DFT-r2SCAN gives SnZn5Rh6 (Cmmm, #65) an interband ε2 (0.5 eV) of 24, an interband ε2 (0.75 eV) of 16, an interband ε2 (1 eV) of 15, an interband ε2 (1.25 eV) of 13, an interband ε2 (1.5 eV) of 14 and an interband ε2 (2 eV) of 17. DFT-r2SCAN gives PdRhIrS4 (Imma) a shear modulus of 21.6 GPa, a Young's modulus of 61.4 GPa, a Poisson ratio of 0.42, a density of 7.20 g/cm³, a hydrostatic bulk modulus of 126 GPa and a universal anisotropy index of 2.7. r2SCAN+rVV10 shifted to the HSE06 gap predicts that CsNb6I11 (P6322) has a refractive index at long wavelengths of 2.62, an electronic permittivity of 6.88, a refractive index at 589 nm of 2.63, a birefringence at long wavelengths of 0.061, a birefringence at 589 nm of 0.207 and an onset of direct absorption at 1 per μm of 1.32 eV. DFT-HSE06 predicts that interstitial N diffusion in tetragonal strontium titanate (q = -1) (remark: this method missed its lab check) has a migration barrier (in all three dimensions) of 1.35 eV. DFT-r2SCAN gives AuSm3O6 (P-1, #2) a bulk modulus of 142 GPa. DFT-r2SCAN gives SiGe5O12 (P1, #1) a mean distance from Ge to its 4 nearest neighbours of 1.743 Å. r2SCAN+rVV10 gives InCaSb (I4/mmm, #139) a field gradient Vzz (Ca) of 1.61 ×10²¹ V/m², a field gradient's asymmetry (Ca) of 0.00, a quadrupole coupling size (Ca) of 1.59 MHz, a highest NQR line (Ca) of 0.341 MHz, a field gradient Vzz (In) of -4.78 ×10²¹ V/m² and a field gradient's asymmetry (In) of 0.44. DFT-HSE06 gives V2SiO5 (P-1, #2) a calculated least direct gap of 3.01 eV, a density of 4.20 g/cm³ and an energy above competing phases of 24 meV/atom.